Compound  Symmetry  Case  Theory  Result  experiment
CuIrS2  R-3m  (11-20) surface, 14.3 Å film  HSE12s  surface electron affinity 4.62 eV  -
orthorhombic lanthanum tantalum oxynitride(010) surface  Fmmm, No. 69  terminated by O over Ta<sub>2</sub>N<sub>2</sub>, from the bulk band edges  HSE  surface electron affinity 4.02 eV  -
hexagonal sodium beryllium arsenide NaBeAs(10-10) surface  P6<sub>3</sub>/mmc, No. 194  terminated by half a layer of Na over BeAs, from the bulk band edges  r²SCAN  surface electron affinity 1.05 eV  -
orthorhombic zinc beryllium selenide ZnBeSe<sub>2</sub>(100) surface  Pna2<sub>1</sub>, No. 33  terminated by ZnBeSe<sub>2</sub> over ZnBeSe<sub>2</sub>, from the bulk band edges  HSE  surface electron affinity 2.71 eV  -
Sr2CuOsO6  I4/m  (100) surface, 5.3 Å film  HSE  surface electron affinity 3.83 eV  -
monoclinic hafnium disulphide(001) surface  P2<sub>1</sub>/m, No. 11  terminated by S over Hf, from the bulk band edges  HSE  surface electron affinity 5.29 eV  -
sulvanite Cu3VS4  P-43m  (111) surface, ending in 3 Cu over S, from the bulk band edges  r²SCAN  surface electron affinity 4.77 eV  -
monoclinic titanium tungsten oxide TiWO<sub>4</sub>(001) surface  P2/m, No. 10  terminated by O over Ti, O, O, Ti, O, O and W, from the bulk band edges  HSE  surface electron affinity 5.13 eV  -
Sc2Zr2O7  C2/m  (010) surface, 4.4 Å film  HSE12  surface electron affinity 1.79 eV  -
AgSeO₃  #2  isolated sheet, 1 monolayer  r2SCAN+D3(BJ)  surface electron affinity 6.16 eV  -
monoclinic bismuth cobalt aluminum oxide Bi<sub>4</sub>CoAl<sub>7</sub>O<sub>18</sub>(100) surface  P2, No. 3  terminated by Bi over AlO<sub>4</sub>, from the bulk band edges  HSE  surface electron affinity 1.78 eV  -
RbBa2(N3)5  P2/c  (10-2) surface, ending in N over N and Ba, from the bulk band edges  r²SCAN  surface electron affinity 1.53 eV  -
cubic indium gallium arsenide InGa<sub>7</sub>As<sub>8</sub>(110) surface  F-43m, No. 216  terminated by InGa<sub>3</sub>As<sub>4</sub> over Ga<sub>4</sub>As<sub>4</sub>, from the bulk band edges  HSE  surface electron affinity 4.17 eV  -
monoclinic magnesium amidoborane monoammoniate(001) surface  P2<sub>1</sub>/c, No. 14  terminated by N (out of NH) over half a layer of H, H (out of NH) and HB, from the bulk band edges  r2SCAN+rVV10  surface electron affinity 1.66 eV  -
AsP  P2/m  sheet, 1 layer  PBEsol+D3(BJ)  surface electron affinity 4.08 eV  -
baryte (barium sulfate)  -  (101) surface, terminated by Ba over 2 O, from the bulk band edges  r²SCAN  surface electron affinity -1.19 eV  -
hexagonal lanthana(0001) surface  -  terminated by O over La, from the bulk band edges  HSE  surface electron affinity 1.02 eV  La2O3 (P-3m1): surface electron affinity = 1.9 eV
orthorhombic strontium aluminum arsenide Sr<sub>5</sub>Al<sub>2</sub>As<sub>6</sub>(110) surface  Pbam, No. 55  terminated by Al over As, from the bulk band edges  r2SCAN+rVV10  surface electron affinity 3.88 eV  -
monoclinic Cu<sub>2</sub>ZrTe<sub>2</sub>Se(100) surface  C2/m, No. 12  terminated by Cu over TeSe, from the bulk band edges  r²SCAN  surface electron affinity 4.26 eV  -
triclinic C<sub>4</sub>H<sub>14</sub>Br<sub>4</sub>N<sub>2</sub>Pb(001) surface  P-1, No. 2  terminated by 2 Br over 2 Pb, 2 Br, 2 H, 2 H and N, from the bulk band edges  HSE  surface electron affinity 3.14 eV  -
AlB2P2As  C2  (100) surface, 10.3 Å film  r²SCAN  surface electron affinity 4.19 eV  -
cubic hafnia(211) surface  Fm-3m, No. 225  terminated by O (out of HfO<sub>2</sub>) over HfO (out of HfO<sub>2</sub>) and HfO<sub>2</sub>, from the bulk band edges  r²SCAN  surface electron affinity 3.30 eV  HfO2 (phase not stated): surface electron affinity = 2.5 eV
monoclinic Sr<sub>2</sub>Ca(BO<sub>3</sub>)<sub>2</sub>(20-1) surface  C2/m, No. 12  terminated by O over B, from the bulk band edges  HSE  surface electron affinity 0.56 eV  -
monoclinic NaSO<sub>2</sub>(001) surface  P2/c, No. 13  5.8-Å-thick slab  HLE17  surface electron affinity 3.25 eV  -
AgAuCl4  -  sheet  r²SCAN  electron affinity 5.89 eV  -
monoclinic lutetium zinc oxide Lu<sub>2</sub>ZnO<sub>4</sub>(311) surface  C2/m, No. 12  terminated by ZnO (out of ZnO<sub>4</sub>) over 3 O (out of ZnO<sub>4</sub>) and 2 Lu, from the bulk band edges  r²SCAN  surface electron affinity 2.77 eV  -
rock-salt NaCl  Fm-3m  (001) surface, 5.6 Å film  HSE06@PBE  surface electron affinity 1.46 eV  NaCl (Fm-3m): surface electron affinity = 0.5 eV
monoclinic barium chromium oxide Ba<sub>2</sub>CrO<sub>4</sub>(001) surface  P2<sub>1</sub>/c, No. 14  terminated by Ba over O, pattern: 2 of 2 that end so, from the bulk band edges  HSE  surface electron affinity 0.02 eV  -
tetragonal barium hafnium sulfide Ba<sub>6</sub>Hf<sub>5</sub>S<sub>16</sub>(001) surface  I4/mmm, No. 139  terminated by S over Ba, from the bulk band edges  HSE  surface electron affinity 3.23 eV  -
Pb3SSe2  P21/m  (100) surface, 14.8 Å film  r2SCAN+rVV10  surface electron affinity 3.97 eV  -
monoclinic lutetium copper oxide LuCu<sub>2</sub>O<sub>4</sub>(111) surface  C2/c, No. 15  terminated by O over O and LuO, from the bulk band edges  r²SCAN  surface electron affinity 5.13 eV  -
Ba3Sn2O7  Cmmm  (010) surface, ending in O over Ba, from the bulk band edges  HSE  surface electron affinity 0.94 eV  -